First-principles data

formula & space group & case & method & remark & result & lab value \\
\hline
Sc3Ni & Immm & - & DFT-r2SCAN & - & Sc 3d electron count per atom (filled states) 1.9; mean energy of the filled scandium 3d states measured from the Fermi level -1.30 eV; Ni 3d electron count per atom (filled states) 8.9; mean energy of the filled nickel 3d states measured from the Fermi level -2.22 eV & - \\
orthorhombic TaV$_5$Ru$_6$ intermetallic & No. 65 & - & DFT-r2SCAN & - & enthalpy of formation -0.31 eV per atom & - \\
hexagonal scandium iron aluminum germanide (Sc$_3$FeAl$_3$Ge$_2$) & No. 189 & - & r2SCAN + SOC & - & magnetic anisotropy constant K 0.054 MJ/m³; E$_{MCA}$ 0.051 meV per magnetic atom & - \\
glassy Ge$_{40}$Sb$_{26}$Te$_{14}$Se$_{20}$ & - & - & r2SCAN+rVV10 & a learned potential made the glass & density 5.403 g/cm^3; Young's modulus E 33.179 GPa; average coordination number 3.097; average bond length 2.632 Å; energy of formation from the elements 0.024 eV per atom & - \\
orthorhombic Be$_2$Te$_7$Cl$_6$ & No. 58 & point defect $\mathrm{V_{Cl}}$, 8h site at (0.14, 0.15, 0.15) & r2SCAN+rVV10 with HSE06 band edges & - & (1+/1-) defect level above the top of the valence band 0.96 eV; (1+/1-) defect level below the bottom of the conduction band 0.83 eV & - \\
Cu3Au-type CrPt$_3$ & - & - & DFT-HSE06 & - & C$_{44}$ 68.43 GPa; maximum atom-resolved spin moment 3.483 Bohr magnetons; polycrystalline Poisson's ratio ν (Hill average) 0.409; longitudinal acoustic velocity (polycrystalline average) 3.825 km/s; v$_t$ (polycrystal) 1.499 km/s; Debye temperature from elastic constants 206.0 K & ordered moment = 2.22 μB (for Cr, 300 K, ordered alloy) \\
monoclinic C$_{10}$H$_4$F$_2$I$_2$N$_2$ & No. 15 & - & r2SCAN+rVV10 & - & I 5p electron count per atom (filled states) 4.8; iodine 5p band centre (filled states only, valence band top at zero) -1.16 eV; F 2p electron count per atom (filled states) 5.3; fluorine 2p band centre (filled states only, valence band top at zero) -5.88 eV & - \\
F-43m AlP(100) on Aem2 Bi2TeO5(100) & - & - & r2SCAN+rVV10 with HSE06 band edges & - & barrier height for holes going from the film to the substrate 1.91 eV; barrier height for electrons going from the substrate to the film 1.09 eV & - \\
CdSe (0001)/NbSi$_2$ interface & - & - & r2SCAN with HSE06 band edges & this method failed a lab check: a barrier's change between two contacts on one III–V crystal; this method failed a lab check: a barrier's change between two nitrides or other such compounds on Si or Ge & Schottky barrier Φ$_n$ -0.275 eV; Schottky barrier Φ$_p$ 1.69 eV & - \\
TiAlSi & Cmcm & - & DFT-r2SCAN & - & CIELAB lightness 76; a* (CIELAB colour) 0.00; b* coordinate in CIELAB colour space 0.00; chroma C* 1 & - \\
monoclinic Cs$_2$RbHf$_3$Ge$_3$SbO$_{16}$ & No. 8 & - & r2SCANh & - & optical dielectric constant 2.48; lowest optical phonon frequency ω$_{opt}$(Γ) 33 cm⁻¹; highest phonon frequency at Γ with the non-analytical term correction 884 cm⁻¹ & - \\
orthorhombic C$_8$H$_4$N$_2$ & No. 31 & - & DFT-HSE06 & - & theoretical smallest direct gap 4.41 eV; theoretical E$_g$ (with SOC) 4.29 eV & - \\
cubic MgIrPdSn intermetallic & No. 216 & - & DFT-r2SCAN & - & density of states at the Fermi energy including spin-orbit interaction 0.47 per eV per atom & - \\
cubic CeCs$_{4}$F$_{12}$Na$_{3}$ & No. 229 & - & DFT-HSE06 & - & theoretical spin-resolved band gap (one channel) 3.78 eV & - \\
CuCd2GaSe4 & I-42m & - & r2SCAN+rVV10 shifted to the HSE06 gap & - & theoretical onset energy in excess of the band gap E$_g$ 0.06 eV; direct absorption onset at α = 10 μm⁻¹ 2.72 eV; direct absorption coefficient at 589 nm 6.2 per μm; limiting efficiency of a 0.5-micrometre-thick solar cell based on the direct absorption spectrum 31.5 % & - \\
hexagonal zinc diphosphide & No. 194 & cell parameters taken from HgP$_2$ & MACE-MPA-0 (machine-learned potential) & doubtful: it relaxed to a cell whose proportions differ from the given one's by over 8% & lowest optical phonon frequency at Γ (imaginary shown as negative) -88.86 cm⁻¹ & - \\